First-principles data

* tetragonal Cs2KRuO4 (I-4, tetragonal): r2SCAN energy above the convex hull 37 meV per atom, atomisation energy per atom 3.91 eV/atom, density 4.39 g/cc
* orthorhombic ScVIr2Sb2 (Pmn2_1, orthorhombic): r2SCAN energy above the convex hull 0.0 meV per atom, atomisation energy per atom 5.47 eV/atom, density 10.24 g/cc, E_form (SOC) -0.785 eV/atom
* Ac3Cu2AlO9 (P-3m1): r2SCAN energy above the convex hull 28 meV per atom, atomisation energy per atom 5.86 eV/atom, density 9.13 g/cc, E_form (SOC) -2.684 eV/atom
* monoclinic K2MgSnCl6 (P2_1/c, monoclinic): r2SCAN+rVV10 energy above the convex hull 28 meV per atom, atomisation energy per atom 3.45 eV/atom, density 2.70 g/cc, E_form (SOC) -1.950 eV/atom
* tetragonal Ba4CaZr5O15 (P4/m, tetragonal): r2SCAN energy above the convex hull 40 meV per atom, atomisation energy per atom 6.81 eV/atom, density 5.82 g/cc
* tetragonal AgBi2CuO2Se2 (P-4m2, tetragonal): r2SCAN energy above the convex hull 27 meV per atom, atomisation energy per atom 3.45 eV/atom, density 8.86 g/cc, E_form (SOC) -0.582 eV/atom
* Ca3Ce2TiP6 (C2/m): r2SCAN energy above the convex hull 56 meV per atom, atomisation energy per atom 4.66 eV/atom, density 3.83 g/cc
* triclinic C12H24CdCl6N4O2 (P-1, triclinic): r2SCAN+rVV10 energy above the convex hull 133 meV per atom, atomisation energy per atom 4.19 eV/atom, density 1.89 g/cc
* trigonal WMo3Se4S4 (P3m1, trigonal): r2SCAN+rVV10 energy above the convex hull 14 meV per atom, atomisation energy per atom 4.97 eV/atom, density 6.56 g/cc, E_form (SOC) -0.833 eV/atom
* tetragonal NH4CsCl2 (I4_1/amd, tetragonal): r2SCAN energy above the convex hull 36 meV per atom, atomisation energy per atom 3.20 eV/atom, density 2.36 g/cc
* monoclinic Li2Ga7 (Cm, monoclinic): r2SCAN energy above the convex hull 0.0 meV per atom, atomisation energy per atom 2.79 eV/atom, density 4.90 g/cc
* monoclinic SrLaBi2S6 (P2_1/c, monoclinic): r2SCAN+rVV10 energy above the convex hull 0.0 meV per atom, atomisation energy per atom 4.36 eV/atom, density 5.60 g/cc, E_form (SOC) -1.329 eV/atom
* monoclinic Rb2ScPuSe4 (P2/m, monoclinic): r2SCAN+rVV10 energy above the convex hull 17 meV per atom, atomisation energy per atom 4.38 eV/atom, density 5.46 g/cc, E_form (SOC) -1.818 eV/atom
* monoclinic BaAlF5 (C2/c, monoclinic): r2SCAN energy above the convex hull 44 meV per atom, atomisation energy per atom 5.46 eV/atom, density 4.39 g/cc [experiment: BaAlF5 (α, orthorhombic, P212121): density = 4.53 g/cm³ (powder)]
* tetragonal Hf2ZrPd4Sb4 (I-42m, tetragonal): r2SCAN energy above the convex hull 0.0 meV per atom, atomisation energy per atom 4.87 eV/atom, density 9.04 g/cc, E_form (SOC) -0.776 eV/atom
* triclinic C10H12Br10S8 (P-1, triclinic): r2SCAN+rVV10 energy above the convex hull 146 meV per atom, atomisation energy per atom 3.62 eV/atom, density 2.75 g/cc
* Gd2Hf2O7 (C2/m): r2SCAN energy above the convex hull 117 meV per atom, atomisation energy per atom 7.38 eV/atom, density 7.12 g/cc, E_form (SOC) -3.681 eV/atom
* tetragonal Li6CuF8 (I4/mmm, tetragonal): r2SCAN+U energy above the convex hull 39 meV per atom, density 3.16 g/cc
* CsK2Bi2Br9 (P321): r2SCAN+rVV10 energy above the convex hull 48 meV per atom, atomisation energy per atom 2.84 eV/atom, density 4.31 g/cc, E_form (SOC) -1.280 eV/atom
* tetragonal RbLiFeBr4 (I-4, tetragonal): r2SCAN+U+rVV10 energy above the convex hull 96 meV per atom, density 3.25 g/cc
* triclinic Li6V2OF11 (P1, triclinic): r2SCAN+U energy above the convex hull 11 meV per atom, density 3.13 g/cc
* monoclinic Pb4MnSb6S14 (P2_1/c, monoclinic): r2SCAN energy above the convex hull 3 meV per atom, atomisation energy per atom 3.34 eV/atom, density 5.42 g/cc, E_form (SOC) -0.450 eV/atom [experiment: density = 5.612 g/cm³ (monoclinic, calculated from X-ray cell)]
* Co2O3 (Pbca): r2SCAN+U energy above the convex hull 66 meV per atom, density 6.60 g/cc [experiment: Co2O3 (hexagonal): density = 5.18 g/cm³]
* RbV3O6(SeO3)2 (P63): r2SCAN energy above the convex hull 0.0 meV per atom, atomisation energy per atom 4.94 eV/atom, density 3.88 g/cc